Sr2MgWO6 (strontium magnesium tungstate) (space group P4/mbm) | PBE (remark: doubtful) | unit cell volume (Z = 2): 263.1 Å³ | volume per atom: 13.15 Å³
CaF6Pd (space group R-3) | r²SCAN | unit cell volume (hexagonal axes, 24 atoms): 341.1 Å³
Ag8CaGe6Sc2Sr3 (space group Fmm2) | PET-MAD-S 1.6 (machine-learned potential) | unit cell volume (80 atoms): 1764 Å³ | volume per atom: 22.05 Å³
ordered Sn0.5Si0.5O2 (space group P2) | PBEsol | unit cell volume: 267.0 Å³ | number of atoms in the cell: 18 | volume per atom: 14.83 Å³
Bi3O8Rb3 (space group P-3m1) | r²SCAN | unit cell volume: 276.4 Å³ | number of formula units Z: 1
As2Cl2MoTa (space group P-6m2) | PBE+D3(BJ) | unit cell volume: 110.8 Å³ | number of formula units Z: 1 | volume per atom: 18.46 Å³
STe3 (space group P3_121) | r²SCAN | unit cell volume (Z = 3): 402.7 Å³ | volume per atom: 33.56 Å³
IrSi4Ti3 (space group Pm) | r²SCAN | unit cell volume (8 atoms): 115.0 Å³
Sr3Ga2O6 (space group I4/mmm) | r²SCAN+rVV10 | unit cell volume (22 atoms): 297.0 Å³
Sr2Ag4InGe3 (space group P-4m2) | r²SCAN | unit cell volume: 224.9 Å³ | number of formula units Z: 1 | volume per atom: 22.49 Å³
Ca2Ga3Hg4Mg (space group P-4m2) | PET-OMat-S (machine-learned potential) | unit cell volume (10 atoms): 240.5 Å³ | volume per atom: 24.05 Å³
Br2CaCdO2Pb (space group Cm) | r²SCAN | unit cell volume: 309.9 Å³ | number of formula units Z: 2 | volume per atom: 22.13 Å³
Ga3P3Se2Te4 (space group P-1) | HSE06 | unit cell volume: 281.2 Å³ | number of formula units Z: 1
Bi3Pt2Sb (space group R-3) | PBEsol | unit cell volume (hexagonal axes): 885.0 Å³ | number of atoms in the cell: 36
GaGeKS2Se2 (space group C2) | r²SCAN+D3(BJ) | unit cell volume: 377.4 Å³ | number of formula units Z: 2 | volume per atom: 26.95 Å³
cubic perovskite potassium tantalum oxide | LDA | unit cell volume (Z = 1): 61.46 Å³